DFT results

(C6H6O2)(C10H2N4) (space group P-1) was studied in r²SCAN+rVV10, where its elastic constant (C11) equals 27.8 GPa, its elastic constant (C12) equals 11.4 GPa, its elastic constant (C13) equals 14.0 GPa, its elastic constant (C22) equals 20.2 GPa, its elastic constant (C23) equals 5.8 GPa and its elastic constant (C33) equals 22.3 GPa.
FeSn2F6 (space group P-1) was studied in r²SCAN+U+rVV10, where its elastic constant (C11) equals 31.2 GPa, its elastic constant (C12) equals 11.4 GPa, its elastic constant (C13) equals 14.0 GPa, its elastic constant (C22) equals 84.3 GPa, its elastic constant (C23) equals 36.7 GPa and its elastic constant (C33) equals 76.2 GPa.
Within r²SCAN+U, Ca2Mn9O13 (space group P-1) is found to have an elastic constant (C44) of 62.7 GPa, an elastic constant (C55) of 50.0 GPa, an elastic constant (C66) of 42.2 GPa, an elastic constant (C14) of 0.9 GPa, an elastic constant (C15) of 8.1 GPa and an elastic constant (C16) of -21.5 GPa.
Within r²SCAN+rVV10, Rb3BAs2 (space group C2/c) is found to have an elastic constant (C46) of 1.9 GPa.
Mn2Co3Ge (space group P-3m1) was studied in r²SCAN, where its elastic constant (C11) equals 390 GPa, its elastic constant (C12) equals 134 GPa, its elastic constant (C13) equals 103 GPa, its elastic constant (C33) equals 414 GPa, its elastic constant (C44) equals 100 GPa and its elastic constant (C14) equals 36.4 GPa.
Hf2FeGe (space group P2_1/m) was studied in r²SCAN, where its elastic constant (C46) equals 6.6 GPa.
Within r²SCAN, scandium digermanide (space group Cmcm) is found to have an elastic constant (C44) of 66.0 GPa, an elastic constant (C55) of 86.5 GPa and an elastic constant (C66) of 61.3 GPa.
Y6BiAs2Se3 (space group C2/m) was studied in r²SCAN+rVV10, where its elastic constant (C11) equals 171 GPa, its elastic constant (C12) equals 27.5 GPa, its elastic constant (C13) equals 31.0 GPa, its elastic constant (C22) equals 142 GPa, its elastic constant (C23) equals 68.1 GPa and its elastic constant (C33) equals 134 GPa.
Y6PdSe3S2 (space group C2/m) was studied in r²SCAN, where its elastic constant (C11) equals 162 GPa, its elastic constant (C12) equals 31.0 GPa, its elastic constant (C13) equals 40.5 GPa, its elastic constant (C22) equals 139 GPa, its elastic constant (C23) equals 78.3 GPa and its elastic constant (C33) equals 125 GPa.
Within r²SCAN+rVV10, C14H9O10S2Yb (space group P-1) is found to have an elastic constant (C24) of -10.3 GPa, an elastic constant (C25) of -12.8 GPa, an elastic constant (C26) of 12.4 GPa, an elastic constant (C34) of -23.7 GPa, an elastic constant (C35) of -29.6 GPa and an elastic constant (C36) of 16.2 GPa.
La3YS4 (space group C2/m) was studied in r²SCAN, where its elastic constant (C44) equals 37.3 GPa, its elastic constant (C55) equals 53.1 GPa, its elastic constant (C66) equals 78.5 GPa, its elastic constant (C15) equals -12.2 GPa, its elastic constant (C25) equals -25.9 GPa and its elastic constant (C35) equals 37.1 GPa.
SrV6O11 (space group Cc) was studied in r²SCAN+U, where its elastic constant (C11) equals 316 GPa, its elastic constant (C12) equals 148 GPa, its elastic constant (C13) equals 118 GPa, its elastic constant (C22) equals 333 GPa, its elastic constant (C23) equals 120 GPa and its elastic constant (C33) equals 306 GPa.
post-perovskite diiron trioxide was studied in r²SCAN+U (remark: elastically unstable), where its elastic constant (C44) equals -7.1 GPa, its elastic constant (C55) equals 10.9 GPa and its elastic constant (C66) equals 58.2 GPa.
Y5TaN6 (space group C2/m) was studied in r²SCAN, where its elastic constant (C11) equals 382 GPa, its elastic constant (C12) equals 97.0 GPa, its elastic constant (C13) equals 102 GPa, its elastic constant (C22) equals 380 GPa, its elastic constant (C23) equals 101 GPa and its elastic constant (C33) equals 379 GPa.
YCu2Sb2O4Se2 (space group I4/mmm) was studied in r²SCAN+rVV10, where its elastic constant (C11) equals 166 GPa, its elastic constant (C12) equals 84.9 GPa, its elastic constant (C13) equals 35.6 GPa, its elastic constant (C33) equals 99.8 GPa, its elastic constant (C44) equals 37.6 GPa and its elastic constant (C66) equals 81.0 GPa.
PdAg4Au7 (space group P-1) was studied in r²SCAN, where its elastic constant (C11) equals 186 GPa, its elastic constant (C12) equals 120 GPa, its elastic constant (C13) equals 111 GPa, its elastic constant (C22) equals 181 GPa, its elastic constant (C23) equals 110 GPa and its elastic constant (C33) equals 198 GPa.